Calculations on Zr2AuGa in Cmmm with PET-OMat-S (machine-learned potential) yield a bulk modulus of 114 GPa.
Calculations on Ni2Pt2SnSi in P4mm with r²SCAN yield an imaginary part of the interband dielectric function at 0.5 eV of 45, an imaginary part of the interband dielectric function at 0.75 eV of 37, an imaginary part of the interband dielectric function at 1 eV of 37, an imaginary part of the interband dielectric function at 1.25 eV of 33, an imaginary part of the interband dielectric function at 1.5 eV of 32 and an imaginary part of the interband dielectric function at 2 eV of 20.
Calculations on Ba₃Sr₂CaTe₆ in C2/m with r2SCAN and r2SCAN+rVV10 yield a highest polar LO phonon frequency of 178 1/cm.
With r²SCAN, we obtain for Ir₄Zn₂GaGe in P4/mmm (remark: metallic, and in good metals electrons carry most of the heat) a bulk modulus divided by modulus of rigidity of 2.56, a longitudinal wave velocity of 4.86 km/s, a shear sound velocity of 2.47 km/s, a Debye velocity of 2.76 km/s, a T_D of 344 K and a minimum lattice thermal conductivity of 0.95 W/(m·K).
Calculations on Mg₃ZrPd₁₂ in P4/mmm with r²SCAN yield a Fermi-level density of states of 0.81 per eV per atom.
Calculations on Zr₂TiPt in P4/mmm with r²SCAN yield a slope of ln(magnetic moment) vs. ln(volume) of 1.57 and an inverse volume compressibility of 130 GPa.
With r²SCAN, we obtain for Hf₄C₂PS in P6̄m2 an average volume per atom of 15.0 Å³/atom.
With r2SCAN+rVV10, we obtain for La6Co6Ni6As11P in C222 a DOS within ~0.4 eV of E_F of 0.554 states/eV per atom.